DFT results

[DFT-PBEsol] CaIr2Sn7 in I4/mmm, tetragonal: minimum optical phonon frequency ω_min at the Γ point (imaginary modes negative) = 44.70 cm-1
[DFT-PBEsol] B3N2P in Imm2: minimum optical phonon frequency ω_min at the Γ point (imaginary modes negative) = 358.3 cm-1, mean phonon thermal conductivity κ_ph at a temperature of 300 K = 187.6 W/(m K), average lattice thermal conductivity of the isotopically pure crystal at 300 K = 209.9 W/(m K)
[DFT-PBEsol] RbYIn2F6 in R3, rhombohedral, at 1.5 GPa: minimum optical phonon frequency ω_min at the Γ point (imaginary modes negative) = 38.11 cm-1
[DFT-PBEsol] Nb6CN2 in P312, trigonal: minimum optical phonon frequency ω_min at the Γ point (imaginary modes negative) = 161.9 cm-1, phonon-limited basal-plane resistivity at 300 K = 23.47 μΩ cm, e-ph resistivity at 300 K (I ∥ c) = 19.56 μΩ cm, e-ph coupling constant = 0.285, conduction-electron mean free path at 300 K = 8.040 nm